Calculated properties

formula; space group; theory; result
KBr; F-43m; BLYP; volume of the conventional unit cell (Z = 4) 431.0 Å³
Fe2NbZr3; P4/mmm; HISS; "volume of the unit cell 105.0 Å³; number of formula units Z 1"
PdPtFe2; Cmmm; PBEsol; volume of the conventional unit cell (Z = 2) 106.2 Å³
SnCu2BaSe4; Ama2; r²SCAN; "cell volume 854.7 Å³; number of formula units Z 4"
Zn7CdS8; P3m1; r²SCAN; "unit-cell volume 324.3 Å³; number of formula units Z 1; volume per atom 20.27 Å³"
Pb3Se2Te; Immm; PET-OMAD-S (machine-learned potential); "volume of the unit cell 361.5 Å³; number of atoms in the cell 12"
Sn2BaS3; I4/mmm; LDA; cell volume (12 atoms) 312.7 Å³
Na2MnSO4F2; P-1; r²SCAN; "unit cell volume (20 atoms) 242.4 Å³; volume per atom 12.12 Å³"
alpha-Sr3P2O8; R-3m; PET-MAD-S 1.6 (machine-learned potential); "unit cell volume (hexagonal axes) 497.8 Å³; number of atoms in the cell 39"
Ti7Li2N8; P-3m1; r²SCAN; "conventional cell volume (17 atoms) 157.2 Å³; volume per atom 9.250 Å³"
Ni2PdRhGe2; P4mm; PET-OMat-S (machine-learned potential); "cell volume V 81.09 Å³; number of formula units Z 1"
rock-salt ScAs; Fm-3m; CHGNet 0.3.0 (machine-learned potential); "unit cell volume 168.6 Å³; number of formula units Z 4"